First-principles data

According to r2SCAN, Eu2BrClF2 in P4mm has a constant-volume heat capacity at 50 K of 51.6 J/(mol K), a constant-volume heat capacity at 100 K of 99.0 J/(mol K), a constant-volume heat capacity at 200 K of 132.0 J/(mol K), a constant-volume heat capacity at 298 K of 141.0 J/(mol K), a constant-volume heat capacity at 600 K of 147.6 J/(mol K) and a constant-volume heat capacity at 1000 K of 148.8 J/(mol K).
According to r2SCAN, LaF₃ in P-3c1, No. 165 has a constant-volume heat capacity at 50 K of 18.4 J/(mol K), a constant-volume heat capacity at 100 K of 47.2 J/(mol K), a constant-volume heat capacity at 200 K of 78.0 J/(mol K), a constant-volume heat capacity at 298 K of 88.8 J/(mol K), a constant-volume heat capacity at 600 K of 96.8 J/(mol K) and a constant-volume heat capacity at 1000 K of 98.8 J/(mol K). In experiments on it, the heat capacity is 99.6 J/(mol K) (hexagonal).
At the r2SCAN level, Ho2Zn(SO4)2(TeO3)2 in P-1 shows a constant-volume heat capacity at 50 K of 78 J/(mol K), a constant-volume heat capacity at 100 K of 181 J/(mol K), a constant-volume heat capacity at 200 K of 300 J/(mol K), a constant-volume heat capacity at 298 K of 372 J/(mol K), a constant-volume heat capacity at 600 K of 466 J/(mol K) and a constant-volume heat capacity at 1000 K of 500 J/(mol K).
At the r²SCAN+rVV10 level, Zn5Te4S in Imm2 shows a constant-volume heat capacity at 50 K of 94 J/(mol K), a constant-volume heat capacity at 100 K of 174 J/(mol K), a constant-volume heat capacity at 200 K of 225 J/(mol K), a constant-volume heat capacity at 298 K of 238 J/(mol K), a constant-volume heat capacity at 600 K of 246 J/(mol K) and a constant-volume heat capacity at 1000 K of 248 J/(mol K).
According to r2SCAN, Ca₃PbH₂ in Cmcm, No. 63 has a constant-volume heat capacity at 50 K of 41.4 J/(mol K), a constant-volume heat capacity at 100 K of 73.2 J/(mol K), a constant-volume heat capacity at 200 K of 93.6 J/(mol K), a constant-volume heat capacity at 298 K of 106.2 J/(mol K), a constant-volume heat capacity at 600 K of 130.8 J/(mol K) and a constant-volume heat capacity at 1000 K of 141.6 J/(mol K).
According to r2SCAN, TiSnO₄ in Cm, No. 8 has a constant-volume heat capacity at 50 K of 11.4 J/(mol K), a constant-volume heat capacity at 100 K of 39.0 J/(mol K), a constant-volume heat capacity at 200 K of 84.6 J/(mol K), a constant-volume heat capacity at 298 K of 110.4 J/(mol K), a constant-volume heat capacity at 600 K of 137.4 J/(mol K) and a constant-volume heat capacity at 1000 K of 145.2 J/(mol K).
At the r2SCAN level, LiInMo₂O₈ in C2/c, No. 15 shows a constant-volume heat capacity at 50 K of 28 J/(mol K), a constant-volume heat capacity at 100 K of 89 J/(mol K), a constant-volume heat capacity at 200 K of 175 J/(mol K), a constant-volume heat capacity at 298 K of 221 J/(mol K), a constant-volume heat capacity at 600 K of 274 J/(mol K) and a constant-volume heat capacity at 1000 K of 289 J/(mol K).
At the r2SCAN level, Sr₃Al₃N₅ in P-1, No. 2 shows a constant-volume heat capacity at 50 K of 34 J/(mol K), a constant-volume heat capacity at 100 K of 84 J/(mol K), a constant-volume heat capacity at 200 K of 160 J/(mol K), a constant-volume heat capacity at 298 K of 204 J/(mol K), a constant-volume heat capacity at 600 K of 252 J/(mol K) and a constant-volume heat capacity at 1000 K of 266 J/(mol K).